First-principles data

According to DFT (r2SCAN), tetragonal CoFe4Si (P4/mmm) has a net moment of 0.00 μB/atom.
According to hybrid DFT (HSE06), orthorhombic Au5Ti (Cmmm) (remark: without LO-TO splitting) has a top optical phonon of 205 cm-1.
At the DFT (r2SCAN) level, ZrTi5Fe6 (Cmmm) shows a nearest neighbours (Ti–Fe) of 2.53 Å and a nearest neighbours (Zr–Fe) of 2.61 Å.
At the DFT (r2SCAN) level, orthorhombic CoC2N4H2 (cobalt hydrogencyanamide) (Pnnm) shows a mean spins with what they induce (Co) of 3 μB.
At the optPBE-vdW level, tetragonal CuTi2Ge (P4/mmm) (-1% biaxial strain in the (001) plane) shows a lowest optical phonon at the zone centre (negative if imaginary) of 123.1 cm⁻¹.
At the DFT (r2SCAN) level, orthorhombic Ga2S3 (gallium sesquisulfide) (Imm2) (remark: signs depend on the cell's orientation) shows a second-harmonic coefficient (d32) of 19.8 pm/V, a second-harmonic coefficient (d31) of -14.5 pm/V and a second-harmonic coefficient (d33) of -4.68 pm/V.
At the r2SCAN+SOC level, monoclinic Pb3Sn3C4Ge2 (Cm) shows a density of states within about 0.4 eV of the Fermi level of 0.115 states/eV per atom and an energy of mixing from Pb3C2Ge and Sn3C2Ge in the Imm2 structure of 4.679 meV/atom.
According to DFT (r2SCAN), Ag4Zn5Ga2 (P2/m) has an elastic constant (C46) of 3.6 GPa.
According to r2SCAN+D4+SOC, monoclinic C3HBrTe3 (P21/c) (at 4 GPa) has a calculated smallest direct gap of 1.011 eV.
According to DFT (PBEsol), orthorhombic CuAg6 (Immm) has a volume of 16.0 Å³/atom.
According to DFT (r2SCAN), YHfGe2N5 (P21/m) has a calculated least direct gap of 0.95 eV.
According to DFT (PBEsol), TiPd2 (Fmmm) has a density of states within about 0.4 eV of the Fermi level of 0.643 states/eV per atom and a highest zone-centre vibration of the computed cell of 257.7 cm⁻¹.
At the DFT (r2SCAN) level, hexagonal Ru3Co (P-6m2) shows a thermal pressure at 300 K (a) of 7.0 MPa/K, a thermal pressure at 300 K (b) of 7.0 MPa/K and a thermal pressure at 300 K (c) of 7.8 MPa/K.
According to hybrid DFT (HSE06), a Ga-site vacancy (VGa) in monoclinic Ga2InAs3 (Cc) (site 4a at 0.5 0.25 -0.0) has a transition level above valence band (+1/-3) of 0.73 eV and a transition level below conduction band (+1/-3) of 0.28 eV.
According to MACE-MPA-0 (machine-learned potential), rhombohedral AlFeBiLaO6 (R3) (remark: not the ground state) has a lowest optical phonon at the zone centre (negative if imaginary) of 89.36 cm⁻¹.
According to r2SCAN+rVV10, monoclinic La4N2Se3 (C2/c) has an energy of formation of -2.16 eV/atom.
According to DFT (r2SCAN), orthorhombic InNi2Nd (Pmma) has a colour CIELAB (L*) of 79, a colour CIELAB (a*) of -1, a colour CIELAB (b*) of 0.00 and a colour CIELAB (C*) of 1.
According to DFT (r2SCAN), tetragonal Zn5Pd4Ni (P4/mmm) has an energy of formation of -0.51 eV/atom.
At the DFT (r2SCAN) level, orthorhombic MoY3C3 (Cmcm) shows a mean Bader basin volume (Y) of 15.1 Å³, a mean Bader basin volume (Mo) of 21.0 Å³ and a mean Bader basin volume (C) of 18.1 Å³.
According to AM05, cubic GaCuF4 (P-43m) (at 4 GPa) has a density of states within about 0.2 eV of the Fermi level of 1.250 states/eV per atom.
According to r2SCAN + spin-orbit coupling, monoclinic SnBaTe2 (P21/c) has a valence spin splitting of 0.00 meV, a valence spin splitting coefficient α of 0.00 eV Å, a conduction spin splitting of 0.00 meV and a conduction spin splitting coefficient α of 0.00 eV Å.
According to DFT (r2SCAN), Na2In2B2P4O16(OH)2 (P21/c) has a field gradient Vzz (Na) of -0.50 ×10²¹ V/m², a field gradient's asymmetry (Na) of 0.37, a quadrupole coupling size (Na) of 1.26 MHz, a highest NQR line (Na) of 0.646 MHz, a field gradient Vzz (In) of 1.14 ×10²¹ V/m² and a field gradient's asymmetry (In) of 1.
At the DFT (r2SCAN) level, orthorhombic Ru3Dy2Ge5 (Ibam) shows a unscreened plasma energy of free electrons of 1.56 eV, a least unscreened plasma energy over polarisations of 0.86 eV, a lowest plasmon of 18.51 eV, a sunlight absorbed by an opaque piece of 52 %, a daylight through a 10 nm film of 26 % and a width of hyperbolic range of 0.00 eV.
At the r2SCAN+rVV10 level, triclinic C13H16N2O3 (P-1) shows a volume of 8.4 Å³/atom.
According to DFT (r2SCAN), cubic Zn7Rh (Fm-3m) has an electrons per atom (filled shells, Rh 4d) of 8.8, a band centre from the Fermi level (filled shells, Rh 4d) of -2.56 eV, an electrons per atom (filled shells, Zn 3d) of 10 and a band centre from the Fermi level (filled shells, Zn 3d) of -7.90 eV.
According to MACE-MPA-0 (machine-learned potential), AlB2-type magnesium diboride has a bulk modulus of 160 GPa. In the lab, it shows a bulk modulus of 147.2 GPa.
At the r2SCAN+U level, Ba4CoTi2O10 (Cmce) shows a quadrupole coupling size (Ti) of 2.89 MHz and a highest NQR line (Ti) of 0.577 MHz.
According to DFT (r2SCAN), a (001) slab of tetragonal GaRh2Nb2Sb (I-42d) (Nb2GaSb termination above 2 Rh, from the bulk band edges) has a surface ionization energy of 4.53 eV.
According to DFT (r2SCAN), cubic Be5Ir (F-43m) has a net moment of 0.00 μB/atom.
According to DFT (r2SCAN), monoclinic Pd8Nb2Ta (C2/m) has a states at Fermi level with spin-orbit coupling of 0.69 per eV per atom.
According to LDA (VWN), monoclinic CoAsO4 (C2/m) (remark: doubtful: it includes the strain energy of another functional's geometry) has an energy relative to the P2/m structure of -1.42 meV/atom.
At the DFT (r2SCAN) level, monoclinic Ge3As2Te6 (Cm) shows an electronic permittivity by r2SCAN of 56.96.